First-principles data

PET-MAD-S 1.6+D3(BJ) (machine-learned potential) predicts that K₂AgAlCl₆ (potassium silver aluminum chloride) (Fm3̄m, #225) has a unit cell volume (40 atoms) of 992.4 Å³.
LDA predicts that Mn₄N (manganese nitride) (Pm3̄m, #221) has a unit cell volume of 48.28 Å³ and a number of atoms in the cell of 5.
LDA predicts that ScTaO4 (P-4m2) has a cell volume V (6 atoms) of 60.48 Å³.
PBEsol gives hexagonal WC (P6̄m2, #187) a cell volume of 20.57 Å³ and a number of formula units Z of 1.